First-principles data

Q: What does r²SCAN+SOC give for Pb4S3Se (Pmmm)?
A: The conventional cell volume is 217.8 Å³, the number of formula units Z is 1 and the volume per atom is 27.23 Å³.

Task: estimate the optB88-vdW result for La2Y2O4I3Br (I4mm).
Answer: unit cell volume 591.7 Å³ and number of formula units Z 2

Task: estimate the r²SCAN result for YTaC2 (Pnma).
Answer: volume of the unit cell (16 atoms) 222.1 Å³

Task: estimate the PBEsol+SOC result for Be8HfTa3 (Fmmm).
Answer: cell volume 555.0 Å³ and number of atoms in the cell 48

Q: What does r²SCAN give for GeOS (I2_12_12_1)?
A: The cell volume V (Z = 4) is 242.3 Å³.

Task: estimate the SG4 result for Cd4HgZnSe6 (P3m1).
Answer: cell volume V (Z = 1) 328.8 Å³ and volume per atom 27.40 Å³

Q: What does r²SCAN give for HfSnGeO6 (P312)?
A: The unit cell volume (Z = 1) is 100.7 Å³ and the volume per atom is 11.19 Å³.

Q: What does GGA-PBEsol give for Cs2BaCa2Se4 (C2/m)?
A: The volume of the conventional unit cell (18 atoms) is 677.8 Å³.

Task: estimate the GGA-PBEsol result for MgCdZn2Se4 (P-42m).
Answer: unit-cell volume 197.1 Å³, number of formula units Z 1 and volume per atom 24.64 Å³

Q: What does GGA-PBEsol give for Ge3Si (C2/m)?
A: The volume of the conventional unit cell is 354.8 Å³ and the number of formula units Z is 4.

Task: estimate the HSE06 result for AgInSO (P2/m).
Answer: cell volume 142.2 Å³ and number of atoms in the cell 8

Task: estimate the r²SCAN result for CrB-type YGe (Cmcm).
Answer: cell volume (Z = 4) 181.8 Å³ and volume per atom 22.73 Å³

Q: What does GAM give for ScRuNiIn (F-43m)?
A: The unit cell volume (16 atoms) is 263.6 Å³ and the volume per atom is 16.48 Å³.

Q: What does HSE06 give for Rb2MgMnF6 (P4/mmm) (remark: not the ground state)?
A: The unit cell volume is 145.2 Å³, the number of atoms in the cell is 10 and the volume per atom is 14.52 Å³.

Task: estimate the PET-OMAD-S (machine-learned potential) result for Nb2Fe2SbAs (P-4m2).
Answer: volume of the unit cell 96.35 Å³ and number of atoms in the cell 6

Task: estimate the r²SCAN result for Nb2VC2 (C2/m).
Answer: unit cell volume (Z = 4) 242.8 Å³ and volume per atom 12.14 Å³